First-principles data

When Hf4AgN2S (space group P-6m2, hexagonal) is calculated with PET-OMat-S (machine-learned potential), the unit cell volume (Z = 1) is 122.5 Å³ and the volume per atom is 15.31 Å³.
We ran r2SCAN+rVV10 on FrAlP2S7 (space group C2, monoclinic) and found that its unit cell volume is 559.2 Å³, its number of atoms in the cell is 22 and its volume per atom is 25.42 Å³.
When Cu4Al3 (space group C2/m) is calculated with DFT-r2SCAN, the volume of the unit cell (Z = 2) is 179.3 Å³.
When Nb7Au (space group P4/mmm, tetragonal) is calculated with DFT-HSE06, the cell volume (Z = 1) is 141.8 Å³.
We ran DFT-r2SCAN on YMo4N5 (space group Pbcm) and found that its unit-cell volume (40 atoms) is 514.4 Å³.
We ran PET-OMat-S (machine-learned potential) on BaMgAsH (space group P4/nmm, tetragonal) and found that its cell volume V (8 atoms) is 188.5 Å³.
We ran HISS on TiCoSi (space group P-62m, hexagonal) and found that its volume of the conventional unit cell (Z = 3) is 111.1 Å³ and its volume per atom is 12.35 Å³.
We ran DFT-r2SCAN on EuOF (space group R-3m) and found that its cell volume (hexagonal axes, Z = 6) is 252.5 Å³ and its volume per atom is 14.03 Å³.
When IrPt2Si4 (space group C2/m, monoclinic) is calculated with PET-OMAD-S (machine-learned potential), the unit-cell volume is 213.1 Å³ and the number of formula units Z is 2.
When AlGa (space group Cm, monoclinic) is calculated with DFT-HSE06, the unit-cell volume is 536.6 Å³ and the number of formula units Z is 12.
We ran DFT-PBEsol on ZrRh2Au (space group P4/mmm, tetragonal) and found that its volume of the unit cell (4 atoms) is 62.56 Å³.
When MnFe2Co4Ni5 (space group Pmm2, orthorhombic) is calculated with MEAM (force field), the unit cell volume (Z = 1) is 134.8 Å³.
When TaCrGe (space group P-62m, hexagonal) is calculated with DFT-r2SCAN, the volume of the unit cell is 137.0 Å³, the number of formula units Z is 3 and the volume per atom is 15.22 Å³.
When ZnIn2Se4 (space group Pmm2, orthorhombic) is calculated with DFT-r2SCAN, the unit cell volume (Z = 1) is 195.7 Å³.
When Zr2PdGa (space group P4/mmm, tetragonal) is calculated with DFT (LDA), the cell volume V is 69.24 Å³, the number of atoms in the cell is 4 and the volume per atom is 17.31 Å³.
We ran DFT-r2SCAN on Ta4GaC2P (space group P-6m2, hexagonal) and found that its unit cell volume is 110.9 Å³, its number of formula units Z is 1 and its volume per atom is 13.87 Å³.
We ran PET-OMAD-S (machine-learned potential) on CuGaO2 (space group I-42d, tetragonal) and found that its cell volume is 186.2 Å³ and its number of atoms in the cell is 16.
We ran BEEF-vdW on Hf2AlN (space group C2/m) and found that its conventional cell volume (Z = 2) is 126.9 Å³.
We ran DFT-r2SCAN on Cu15Ti2V3S20 (space group P-42m, tetragonal) and found that its unit-cell volume is 790.4 Å³ and its number of atoms in the cell is 40.
We ran PET-OMAD-S (machine-learned potential) on rhombohedral GeSe and found that its unit cell volume (hexagonal axes, 6 atoms) is 132.1 Å³ and its volume per atom is 22.02 Å³.
When CsV2S2O (space group P4/mmm) is calculated with DFT-r2SCAN, the volume of the unit cell is 119.3 Å³ and the number of atoms in the cell is 6.
When Ba6AgN2 (space group C2/m, monoclinic) is calculated with r2SCAN+rVV10, the unit cell volume (Z = 2) is 750.1 Å³ and the volume per atom is 41.67 Å³.
We ran r2SCAN+U+rVV10 on RbCuCo2Br8 (space group P-3, trigonal) and found that its cell volume V (12 atoms) is 331.9 Å³.
When MnFeIn4O8 (space group F-43m, cubic) is calculated with r2SCAN+U, the conventional cell volume (56 atoms) is 734.2 Å³.